{"formula": "AuGdTe2", "sg": "P-421m, tetragonal", "xc": "r2SCAN", "unit cell volume [Å³]": 235.6, "number of atoms in the cell": 8}
{"formula": "W4NbZr", "sg": "F-43m, cubic", "xc": "PBEsol", "unit cell volume (Z = 4) [Å³]": 423.0, "volume per atom [Å³]": 17.63}
{"formula": "Cu2NaK3As2", "sg": "Pm, monoclinic", "xc": "r²SCAN+D3(BJ)", "unit cell volume [Å³]": 201.8, "number of formula units Z": 1, "volume per atom [Å³]": 25.22}
{"formula": "AuCu2Na3C6", "sg": "C2/m, monoclinic", "xc": "r²SCAN+SOC", "unit cell volume (24 atoms) [Å³]": 415.6, "volume per atom [Å³]": 17.32}